Simulation summary

Task: estimate the r2SCAN+rVV10 result for SiSe2 (I-42d) (at 300 K).
Answer: phonon thermal conductivity along the a axis 6.3 W/m-K, lattice thermal conductivity along [010] 6.3 W/m-K and c-axis phonon thermal conductivity kph 7.7 W/m-K

Task: estimate the r2SCAN result for EuSnF₇ (P2₁, monoclinic) (evaluated at temperature T = 300 K).
Answer: κ_lat 0.93 W/m-K, isotopically pure κph 0.93 W/m-K, phonon thermal conductivity for a grain size of 100 nm 0.91 W/m-K, thermal diffusivity of the lattice 0.41 mm²/s, constant-volume heat capacity 2.27 MJ/(m³ K) and anharmonic linewidth/frequency (heat-capacity-weighted, %) 7.2

Q: What does r2SCAN give for SrCu₂O₃ (Cmmm, orthorhombic) (evaluated at temperature T = 300 K)?
A: The κ_lat is 8.3 W/m-K, the isotopically pure κph is 8.4 W/m-K, the phonon thermal conductivity for a grain size of 100 nm is 5.8 W/m-K, the thermal diffusivity of the lattice is 3.2 mm²/s, the constant-volume heat capacity is 2.62 MJ/(m³ K) and the anharmonic linewidth/frequency (heat-capacity-weighted, %) is 2.3.

Task: estimate the r2SCAN+rVV10 result for MgPTe₃ (C2/m, monoclinic) (evaluated at temperature T = 600 K).
Answer: phonon thermal conductivity along the a axis 1.5 W/m-K, lattice thermal conductivity along [010] 1.4 W/m-K and c-axis phonon thermal conductivity kph 0.43 W/m-K

Q: What does r2SCAN give for Cu₃(OH)₂F₄ (P2₁/c, monoclinic) (evaluated at temperature T = 300 K)?
A: The κ_lat is 2.9 W/m-K, the isotopically pure κph is 2.9 W/m-K, the phonon thermal conductivity for a grain size of 100 nm is 2.4 W/m-K, the thermal diffusivity of the lattice is 1.0 mm²/s, the constant-volume heat capacity is 2.92 MJ/(m³ K) and the anharmonic linewidth/frequency (heat-capacity-weighted, %) is 3.1.

Task: estimate the r2SCAN result for cristobalite-type BPO₄ (I-4, tetragonal) (evaluated at temperature T = 600 K).
Answer: κ_lat 22 W/m-K, isotopically pure κph 22 W/m-K, phonon thermal conductivity for a grain size of 100 nm 16 W/m-K, thermal diffusivity of the lattice 7.1 mm²/s, constant-volume heat capacity 3.14 MJ/(m³ K) and anharmonic linewidth/frequency (heat-capacity-weighted, %) 1.5

Q: What does r2SCAN give for defect chalcopyrite ZnGa2S4 (I-4) (at 600 K)?
A: The κ_lat is 6.9 W/m-K, the isotopically pure κph is 7.0 W/m-K, the phonon thermal conductivity for a grain size of 100 nm is 3.8 W/m-K, the thermal diffusivity of the lattice is 3.6 mm²/s, the constant-volume heat capacity is 1.92 MJ/(m³ K) and the anharmonic linewidth/frequency (heat-capacity-weighted, %) is 2.0.

Q: What does r2SCAN give for Li₈GeO₆ (P6₃cm, hexagonal) (evaluated at temperature T = 300 K)?
A: The phonon thermal conductivity along the a axis is 7.6 W/m-K, the lattice thermal conductivity along [010] is 7.6 W/m-K and the c-axis phonon thermal conductivity kph is 7.2 W/m-K.

Q: What does r2SCAN give for rutile MgF₂ (P4₂/mnm, tetragonal) (evaluated at temperature T = 300 K)?
A: The κ_lat is 22 W/m-K, the isotopically pure κph is 23 W/m-K, the phonon thermal conductivity for a grain size of 100 nm is 17 W/m-K, the thermal diffusivity of the lattice is 7.2 mm²/s, the constant-volume heat capacity is 3.08 MJ/(m³ K) and the anharmonic linewidth/frequency (heat-capacity-weighted, %) is 1.2.
In the lab, it shows a thermal conductivity of 14.6 W/(m K) (329 K).

Task: estimate the r2SCAN result for CaZnP (C2/m, monoclinic) (evaluated at temperature T = 600 K).
Answer: κ_lat 2.5 W/m-K, isotopically pure κph 2.5 W/m-K, phonon thermal conductivity for a grain size of 100 nm 2.0 W/m-K, thermal diffusivity of the lattice 1.3 mm²/s, constant-volume heat capacity 1.93 MJ/(m³ K) and anharmonic linewidth/frequency (heat-capacity-weighted, %) 4.0

Task: estimate the r2SCAN result for Ti₃Ni₄Sb₄ (I-42m, tetragonal) (evaluated at temperature T = 300 K).
Answer: κ_lat 11 W/m-K, isotopically pure κph 11 W/m-K, phonon thermal conductivity for a grain size of 100 nm 5.2 W/m-K, thermal diffusivity of the lattice 5.4 mm²/s, constant-volume heat capacity 2.09 MJ/(m³ K) and anharmonic linewidth/frequency (heat-capacity-weighted, %) 0.51

Task: estimate the r2SCAN result for KPd₂F₅ (Pnma, orthorhombic) (evaluated at temperature T = 300 K).
Answer: κ_lat 1.0 W/m-K, isotopically pure κph 1.0 W/m-K, phonon thermal conductivity for a grain size of 100 nm 0.94 W/m-K, thermal diffusivity of the lattice 0.42 mm²/s, constant-volume heat capacity 2.39 MJ/(m³ K) and anharmonic linewidth/frequency (heat-capacity-weighted, %) 7.2

Q: What does r2SCAN give for ordered Hf₀.₅Zr₀.₅O₂ (I4₁md, tetragonal) (evaluated at temperature T = 600 K)?
A: The κ_lat is 7.1 W/m-K, the isotopically pure κph is 7.2 W/m-K, the phonon thermal conductivity for a grain size of 100 nm is 5.3 W/m-K, the thermal diffusivity of the lattice is 2.4 mm²/s, the constant-volume heat capacity is 3.03 MJ/(m³ K) and the anharmonic linewidth/frequency (heat-capacity-weighted, %) is 4.1.

Task: estimate the r2SCAN+U result for NdFe₃(BO₃)₄ (R32, rhombohedral) (evaluated at temperature T = 600 K).
Answer: phonon thermal conductivity along the a axis 2.2 W/m-K, lattice thermal conductivity along [010] 2.2 W/m-K and c-axis phonon thermal conductivity kph 1.9 W/m-K

Task: estimate the r2SCAN+rVV10 result for Ca₃BiP (Pnma, orthorhombic) (evaluated at temperature T = 300 K).
Answer: κ_lat 1.3 W/m-K, isotopically pure κph 1.3 W/m-K, phonon thermal conductivity for a grain size of 100 nm 1.1 W/m-K, thermal diffusivity of the lattice 1.0 mm²/s, constant-volume heat capacity 1.26 MJ/(m³ K) and anharmonic linewidth/frequency (heat-capacity-weighted, %) 3.6

Task: estimate the r2SCAN+U result for SrMgV(PO4)2 (P-1) (at 600 K).
Answer: κ_lat 1.6 W/m-K, isotopically pure κph 1.6 W/m-K, phonon thermal conductivity for a grain size of 100 nm 1.4 W/m-K, thermal diffusivity of the lattice 0.52 mm²/s, constant-volume heat capacity 3.00 MJ/(m³ K) and anharmonic linewidth/frequency (heat-capacity-weighted, %) 5.5

Q: What does r2SCAN+rVV10 give for CsPt₂Se₃ (R-3m, rhombohedral) (evaluated at temperature T = 600 K)?
A: The phonon thermal conductivity along the a axis is 1.7 W/m-K, the lattice thermal conductivity along [010] is 1.7 W/m-K and the c-axis phonon thermal conductivity kph is 0.31 W/m-K.

Q: What does r2SCAN give for Cs₂CaH₄ (I4/mmm, tetragonal) (evaluated at temperature T = 300 K)?
A: The κ_lat is 3.6 W/m-K, the isotopically pure κph is 3.7 W/m-K, the phonon thermal conductivity for a grain size of 100 nm is 2.5 W/m-K, the thermal diffusivity of the lattice is 3.0 mm²/s, the constant-volume heat capacity is 1.22 MJ/(m³ K) and the anharmonic linewidth/frequency (heat-capacity-weighted, %) is 6.7.

Task: estimate the r2SCAN+rVV10 result for WMoSeS₃ (P3m1, trigonal) (evaluated at temperature T = 600 K).
Answer: κ_lat 36 W/m-K, isotopically pure κph 39 W/m-K, phonon thermal conductivity for a grain size of 100 nm 18 W/m-K, thermal diffusivity of the lattice 17 mm²/s, constant-volume heat capacity 2.13 MJ/(m³ K) and anharmonic linewidth/frequency (heat-capacity-weighted, %) 0.44

Task: estimate the r2SCAN result for CuTaO3F (P-1) (at 600 K).
Answer: phonon thermal conductivity along the a axis 4.8 W/m-K, lattice thermal conductivity along [010] 2.9 W/m-K and c-axis phonon thermal conductivity kph 4.3 W/m-K

Task: estimate the r2SCAN result for Ir₂Al₉ (P2₁/c, monoclinic) (evaluated at temperature T = 300 K) (remark: metallic, and in good metals electrons carry most of the heat; the lattice part leaves out scattering by electrons, so may be too high).
Answer: κ_lat 2.2 W/m-K, isotopically pure κph 2.2 W/m-K, phonon thermal conductivity for a grain size of 100 nm 1.7 W/m-K, thermal diffusivity of the lattice 0.95 mm²/s, constant-volume heat capacity 2.29 MJ/(m³ K) and anharmonic linewidth/frequency (heat-capacity-weighted, %) 3.7

Task: estimate the r2SCAN+rVV10 result for In₂GaAs₃ (I-4m2, tetragonal) (evaluated at temperature T = 600 K).
Answer: phonon thermal conductivity along the a axis 7.8 W/m-K, lattice thermal conductivity along [010] 7.8 W/m-K and c-axis phonon thermal conductivity kph 5.9 W/m-K

Q: What does r2SCAN give for Pb₂SnO₄ (P4₂/mbc, tetragonal) (evaluated at temperature T = 600 K)?
A: The phonon thermal conductivity along the a axis is 1.4 W/m-K, the lattice thermal conductivity along [010] is 1.4 W/m-K and the c-axis phonon thermal conductivity kph is 2.5 W/m-K.

Task: estimate the r2SCAN result for MgSiF₆ (R-3, rhombohedral) (evaluated at temperature T = 300 K).
Answer: phonon thermal conductivity along the a axis 6.9 W/m-K, lattice thermal conductivity along [010] 6.9 W/m-K and c-axis phonon thermal conductivity kph 9.5 W/m-K

Q: What does r2SCAN give for FeMo3S4 (P-1) (at 600 K)?
A: The κ_lat is 0.87 W/m-K, the isotopically pure κph is 0.88 W/m-K, the phonon thermal conductivity for a grain size of 100 nm is 0.80 W/m-K, the thermal diffusivity of the lattice is 0.37 mm²/s, the constant-volume heat capacity is 2.36 MJ/(m³ K) and the anharmonic linewidth/frequency (heat-capacity-weighted, %) is 7.4.

Task: estimate the r2SCAN result for CrV₃Se₆ (P-1, triclinic) (evaluated at temperature T = 300 K).
Answer: phonon thermal conductivity along the a axis 2.0 W/m-K, lattice thermal conductivity along [010] 1.9 W/m-K and c-axis phonon thermal conductivity kph 1.8 W/m-K

Q: What does r2SCAN+rVV10 give for Ba₂HOAt (C2/m, monoclinic) (evaluated at temperature T = 600 K)?
A: The phonon thermal conductivity along the a axis is 0.54 W/m-K, the lattice thermal conductivity along [010] is 1.1 W/m-K and the c-axis phonon thermal conductivity kph is 0.51 W/m-K.

Task: estimate the r2SCAN+U result for Gd₃MoO₇ (P2₁2₁2₁, orthorhombic) (evaluated at temperature T = 300 K).
Answer: phonon thermal conductivity along the a axis 1.5 W/m-K, lattice thermal conductivity along [010] 2.0 W/m-K and c-axis phonon thermal conductivity kph 1.7 W/m-K

Q: What does r2SCAN give for CaGeS2 (Pmc21) (at 600 K)?
A: The phonon thermal conductivity along the a axis is 1.8 W/m-K, the lattice thermal conductivity along [010] is 1.4 W/m-K and the c-axis phonon thermal conductivity kph is 0.88 W/m-K.

Q: What does r2SCAN+U give for BaNi3FeO8 (C2/m) (at 600 K)?
A: The phonon thermal conductivity along the a axis is 7.3 W/m-K, the lattice thermal conductivity along [010] is 9.2 W/m-K and the c-axis phonon thermal conductivity kph is 3.6 W/m-K.

Task: estimate the r2SCAN result for ZnGaAlS4 (I-4) (at 300 K).
Answer: κ_lat 13 W/m-K, isotopically pure κph 14 W/m-K, phonon thermal conductivity for a grain size of 100 nm 5.3 W/m-K, thermal diffusivity of the lattice 7.6 mm²/s, constant-volume heat capacity 1.73 MJ/(m³ K) and anharmonic linewidth/frequency (heat-capacity-weighted, %) 0.82

Task: estimate the r2SCAN result for Na3La9O3(BO3)8 (P-62m) (at 600 K).
Answer: κ_lat 1.4 W/m-K, isotopically pure κph 1.5 W/m-K, phonon thermal conductivity for a grain size of 100 nm 1.3 W/m-K, thermal diffusivity of the lattice 0.50 mm²/s, constant-volume heat capacity 2.86 MJ/(m³ K) and anharmonic linewidth/frequency (heat-capacity-weighted, %) 7.2